Computed values

hexagonal PtMgGd (P-62m, hexagonal) was studied in r²SCAN, where its energy above the hull (EAH) equals 0.0 meV/atom, its atomisation energy per atom equals 4.77 eV/atom, its N(E<sub>F</sub>) equals 0.61 per eV per atom, its Sommerfeld parameter γ from the bare DOS at E<sub>F</sub> equals 4.29 mJ/(mol K²), its density equals 9.66 g cm⁻³ and its formation energy with SOC equals -0.950 eV/atom.

Within r²SCAN, orthorhombic Ga<sub>4</sub>Ni<sub>3</sub>Ca<sub>2</sub> (Fmmm, orthorhombic) is found to have an energy above the hull (EAH) of 125 meV/atom, an atomisation energy per atom of 3.67 eV/atom, a N(E<sub>F</sub>) of 0.50 per eV per atom, a Sommerfeld parameter γ from the bare DOS at E<sub>F</sub> of 10.53 mJ/(mol K²) and a density of 5.86 g cm⁻³.

Na4InNp3S8 (R-3m) was studied in r²SCAN, where its energy above the hull (EAH) equals 27 meV/atom, its atomisation energy per atom equals 4.41 eV/atom, its N(E<sub>F</sub>) equals 0.17 per eV per atom, its Sommerfeld parameter γ from the bare DOS at E<sub>F</sub> equals 6.6 mJ/(mol K²), its density equals 5.20 g cm⁻³ and its formation energy with SOC equals -1.658 eV/atom.

orthorhombic Al<sub>10</sub>Mn<sub>2</sub>Zr (Cmcm, orthorhombic) was studied in r²SCAN, where its energy above the hull (EAH) equals 55 meV/atom, its atomisation energy per atom equals 3.95 eV/atom, its N(E<sub>F</sub>) equals 0.48 per eV per atom, its Sommerfeld parameter γ from the bare DOS at E<sub>F</sub> equals 14.8 mJ/(mol K²) and its density equals 3.89 g cm⁻³.

monoclinic SnScTl<sub>2</sub>Se<sub>4</sub> (P2/m, monoclinic) was studied in r²SCAN+rVV10, where its energy above the hull (EAH) equals 20 meV/atom, its atomisation energy per atom equals 3.85 eV/atom, its N(E<sub>F</sub>) equals 0.32 per eV per atom, its Sommerfeld parameter γ from the bare DOS at E<sub>F</sub> equals 6.08 mJ/(mol K²), its density equals 6.94 g cm⁻³ and its formation energy with SOC equals -0.914 eV/atom.

Within r²SCAN, rhombohedral ZnPtNi<sub>2</sub>Sc<sub>4</sub> (R-3m, rhombohedral) is found to have an energy above the hull (EAH) of 36 meV/atom, an atomisation energy per atom of 4.74 eV/atom, a N(E<sub>F</sub>) of 0.59 per eV per atom, a Sommerfeld parameter γ from the bare DOS at E<sub>F</sub> of 11.12 mJ/(mol K²), a density of 6.88 g cm⁻³ and a formation energy with SOC of -0.662 eV/atom.

ScCo2NiC (P4/mmm) was studied in r²SCAN, where its energy above the hull (EAH) equals 103 meV/atom, its atomisation energy per atom equals 5.35 eV/atom, its N(E<sub>F</sub>) equals 0.33 per eV per atom, its Sommerfeld parameter γ from the bare DOS at E<sub>F</sub> equals 3.95 mJ/(mol K²) and its density equals 6.79 g cm⁻³.

hexagonal Zn<sub>5</sub>Ce (P6/mmm, hexagonal) was studied in r²SCAN, where its energy above the hull (EAH) equals 0.0 meV/atom, its atomisation energy per atom equals 2.21 eV/atom, its N(E<sub>F</sub>) equals 0.40 per eV per atom, its Sommerfeld parameter γ from the bare DOS at E<sub>F</sub> equals 5.70 mJ/(mol K²) and its density equals 7.41 g cm⁻³.